Compound & Space group & Case & Theory & Remark & Result \\
\hline
Sr2CrNbO6 & Fm-3m & - & HSE06 hybrid DFT & - & electronic permittivity 4.70; refractive index 2.17; birefringence 0.000; reflectance below the gap 0.136; electronic polarisability 16.2 Å³ per formula unit \\
Nb$_4$AuInC$_2$ & P$\bar{6}$m2, hexagonal & - & r2SCAN meta-GGA & - & reflectance (450 nm) 52 %; reflectance (550 nm) 47 %; reflectance (633 nm) 56 %; reflectance (650 nm) 56 % \\
titanium dioxide-B & - & T = 600 K & r2SCAN meta-GGA & - & lattice thermal conductivity within one 100 nm grain (a) 3.2 W/(m K); lattice thermal conductivity within one 100 nm grain (b) 4.5 W/(m K); lattice thermal conductivity within one 100 nm grain (c) 3.2 W/(m K) \\
Li$_5$VO$_4$ & P$\bar{1}$, triclinic & - & r²SCAN+U & - & electron density of states mass 13 m_e; effective density of conduction states at 300 K 1.2e+21 per cm³; distance to the next conduction band of its spin 1.14 eV; hole density of states mass 28 m_e; effective density of valence states at 300 K 3.6e+21 per cm³; distance to the next valence band of its spin 0.17 eV \\
Nb$_3$Fe & P4/mmm, tetragonal & - & DFT (PBEsol) & - & density of states within about 0.2 eV of the Fermi level 0.749 states/eV per atom; mean Fermi velocity 4.387 10⁵ m/s; spin polarisation near the Fermi level 17.42 %; largest spin moment on one atom 0.601 μB \\
C$_{17}$H$_{13}$AgClN$_3$O$_4$S & P$\bar{1}$, triclinic & - & r²SCAN+rVV10 & - & distance to the next valence band 0.10 eV \\
In$_2$Sn$_7$ & P$\bar{3}$1m, trigonal & - & r2SCAN meta-GGA & - & mean Bader charge (In) 0.10 e; mean Bader charge (Sn) -0.03 e \\
interface between Au (001) and La$_2$SiO$_5$ ($\bar{1}$01) & - & - & r²SCAN+rVV10 & - & spacing 2.02 Å \\
Mo2NiRh6 & C2/m & - & r2SCAN meta-GGA & - & states at the Fermi level 0.95 per eV per atom \\
Y$_7$Pd$_2$Pt$_2$ & Imm2, orthorhombic & - & r2SCAN meta-GGA & - & states at the Fermi level per eV per atom of its element (Y 4d) 1.06; states at the Fermi level per eV per atom of its element (Pd 4d) 0.13; states at the Fermi level per eV per atom of its element (Pt 5d) 0.19 \\
MoNi$_2$Al & P4/mmm, tetragonal & [110], [001] shear strain component = +1.5% & PET-OMat-S (machine-learned potential) & - & energy relative to the unstrained cell 1.273 meV/atom; shear stress 2.148 GPa \\
PtTeICl & P21/m & - & HSE06 hybrid DFT & - & calculated band gap 0.53 eV \\
Ni6RhIr & P-6m2 & - & r2SCAN meta-GGA & - & states at the Fermi level 1.36 per eV per atom \\
W2Se3Te & R3m & - & rVV10 & - & formation energy -0.31 eV/atom \\
SrMgIn$_2$Al & I$\bar{4}$m2, tetragonal & point defect $\mathrm{Sn_{Mg}}$, 1 in every 5 substituted & r2SCAN meta-GGA & - & substitution energy 0.56 eV \\
TiPt$_3$ deposited on 6H-SiC (0001) & - & - & r2SCAN meta-GGA & - & interface energy 0.94 J/m² \\
SrPt$_3$P & Pm, monoclinic & - & r²SCAN+rVV10 & - & density of states within about 0.4 eV of the Fermi level 0.476 states/eV per atom \\
MgAl$_2$O$_4$ (magnesium aluminate) & Cmcm, orthorhombic & - & HSE06 hybrid DFT & - & calculated least direct gap 7.13 eV \\
ZnAl$_4$O$_7$ & C2/c, monoclinic & holes in the valence band & HSE06 with spin–orbit coupling & The holes are so heavy that they may hop rather than move in bands, which the calculation assumes & Seebeck coefficient at 900 K (doping 1e+18 per cm³) 855 μV/K; Seebeck coefficient at 900 K (doping 1e+19 per cm³) 657 μV/K; Seebeck coefficient at 900 K (doping 1e+20 per cm³) 458 μV/K \\
Ba$_3$Cr$_2$O$_8$ (barium chromate(V)) & C2, monoclinic & - & r²SCAN+U & - & calculated least direct gap 0.59 eV \\
PbAs$_2$O$_6$ & P$\bar{3}$1m, trigonal & - & r2SCAN meta-GGA & - & isochoric specific heat at 298 K 0.353 J/(g K) \\
Pu3Ga & Pm-3m & - & r2SCAN meta-GGA & - & unscreened plasma energy of free electrons 3.02 eV; lowest plasmon 11.92 eV; plasmonic quality −ε1/ε2 at 633 nm 0.13; sunlight absorbed by an opaque piece 39 %; daylight through a 10 nm film 16 %; mean interband ε2 from 800 to 2500 nm 41 \\
MnNi$_5$ & Amm2, orthorhombic & - & r2SCAN meta-GGA & - & elastic constant (C11) 366 GPa; elastic constant (C12) 110 GPa; elastic constant (C13) 104 GPa; elastic constant (C22) 300 GPa; elastic constant (C23) 149 GPa; elastic constant (C33) 314 GPa \\
CaYCuAg & F$\bar{4}$3m, cubic & - & r2SCAN meta-GGA & - & density 5.516 g/cm³; mean distance to the nearest neighbour 3.085 Å; lattice constant a 7.125 Å; mean distance from the Cu site to its 8 nearest neighbours 3.085 Å \\